Calculated properties

Compound & Symmetry & System & Theory & Volume [Å³ per atom] \\
\hline
Rb$_3$NaAu$_2$Sb$_2$ & Pm, No. 6 & - & PET-OMat-S+D3(BJ) (machine-learned potential) & 34 \\
Hf$_2$Pd$_3$Au$_4$ & C2/m, No. 12 & +2.4% uniaxial strain along [010] & PBEsol & 17 \\
MnFeAl$_2$ & Pmmm, No. 47 & - & r2SCAN & 13 \\
Ca5Zn4Ge & P4/mmm & - & r2SCAN & 24 \\